Simulation summary

Task: estimate the DFT (r2SCAN) result for 6H-Ba3LuRu2O9.
Answer: ΔH_f -2.53 eV per atom

Task: estimate the DFT (r2SCAN) result for crystalline MoOs/a-Al2O3, interfacial oxygen 2 nm⁻² (remark: a learned potential made the glass; this method failed its lab check).
Answer: effective work function (EWF) 4.558 eV

Task: estimate the HSE06 + SOC result for mobile holes (h⁺) in CaZn(AsO4)F (No. 15).
Answer: Seebeck coefficient at 600 K and a carrier concentration of 1e+18 cm⁻³ 782 μV/K, Seebeck coefficient at 600 K and a carrier concentration of 1e+19 cm⁻³ 584 μV/K, Seebeck coefficient at 600 K and a carrier concentration of 1e+20 cm⁻³ 386 μV/K and Seebeck coefficient at 600 K and a carrier concentration of 1e+21 cm⁻³ 192 μV/K

Task: estimate the DFT (r2SCAN) result for cerussite (PbCO3) (Pnma).
Answer: heat capacity per unit mass at constant volume and 298 K 0.313 J/(g K)